DFT results

La6Ir2PtN (space group P21/c) / r²SCAN / intraband plasma frequency: 1.78 eV / r.m.s. Fermi speed: 2.01 ×10⁵ m/s / ρ0 × λ: 34.3 ×10⁻¹⁶ Ω m² / smallest principal plasma frequency: 1.68 eV / max. plasma freq.: 1.91 eV / electrical resistivity times electron mean free path (ρ·λ) for transport along the best axis: 30.6 ×10⁻¹⁶ Ω m²